{"compound": "intermetallic TaNb₂Mo₃", "space_group": "Pmma, #51", "system": "neutral Ta-on-Mo antisite (site 2 of 3), 24-atom supercell", "method": "r2SCAN", "avg. 1NN radial relaxation around the defect (+ outward, − inward) [Å]": 0.024, "maximum atomic displacement in the host lattice [Å]": 0.039}
{"compound": "N₂OZr₂", "space_group": "C2/m, #12", "method": "r2SCAN", "electron band mass [m₀]": 0.57}
{"compound": "titanium tantalum germanide (TiTaGe)", "space_group": "I4/mmm, #139", "method": "optB86b-vdW", "remark": "doubtful: it includes the strain energy of another functional's geometry", "E_form [eV per atom]": -0.48}
{"compound": "C₂₆H₃₀N₈O₆S₂", "space_group": "P-1, #2", "method": "HSE06", "theoretical electronic band gap [eV]": 2.73}
{"compound": "intermetallic MoMn₂Al₅", "space_group": "I4/mmm, #139", "system": "ε_[100] = -4.5%, uniaxial", "method": "SCAN+rVV10", "net spin moment [Bohr magnetons per atom]": 0.68}
{"compound": "magnesium manganese molybdenum oxide (MgMn₂MoO₆)", "space_group": "R-3, #148", "method": "r²SCAN+U", "mass density [g/cm³]": 4.91, "formation energy ΔE_cp relative to the most competing phases [meV/atom]": 43}
{"compound": "potassium dioxodithiomolybdate", "space_group": "C2/c, #15", "method": "r²SCAN+rVV10", "average phonon frequency of the K atoms [cm-1]": 119, "average phonon frequency of the Mo atoms [cm-1]": 258, "average phonon frequency of the O atoms [cm-1]": 418, "average phonon frequency of the S atoms [cm-1]": 221}
{"compound": "strontium calcium molybdenum oxide (Sr₂CaMoO₆)", "space_group": "Fm-3m, #225", "method": "r2SCAN", "remark": "has imaginary modes", "optical dielectric constant": 4.31, "optical refractive index": 2.08, "optical anisotropy Δn": 0.000, "electronic zero-frequency reflectivity R(0)": 0.122, "clamped-ion polarisability [Å³ per formula unit]": 17.6, "ω_LO,max [cm-1]": 793}